When TaTi2O6 in P-31m is calculated with PBEsol+DMFT, the electronic heat capacity coefficient is 22.950 mJ/(mol K²).
We ran PBEsol+DMFT on TiAg5 in P4/mmm (on the lattice of ZrAg5) and found that its electronic heat capacity coefficient is 16.278 mJ/(mol K²).
When monoclinic Co3PdNi8 in C2/m, #12 is calculated with PBEsol+DMFT, the electronic heat capacity coefficient is 310.6 mJ/(mol K²).
We ran PBEsol+DMFT on rhombohedral Hf2CrMn3 in R-3m, #166 (-1.5% uniaxial deformation along [1-100]) and found that its electronic heat capacity coefficient is 51.894 mJ/(mol K²).
We ran PBEsol+DMFT on Ti3InN in Pm-3m (+1% biaxial strain in the (001) plane) and found that its electronic heat capacity coefficient is 13.815 mJ/(mol K²).
We ran PBEsol+DMFT on cubic FeCoGaSi in F-43m, #216 and found that its electronic heat capacity coefficient is 7.504 mJ/(mol K²).
We ran PBEsol+DMFT on trigonal Nb2Co4Al3 in P-3m1, #164 and found that its electronic heat capacity coefficient is 56.196 mJ/(mol K²).
We ran PBEsol+DMFT on ScNb2Mn3 in P4/mmm (remark: doubtful: the result may owe much to the strain of another method's geometry) and found that its electronic heat capacity coefficient is 30.552 mJ/(mol K²).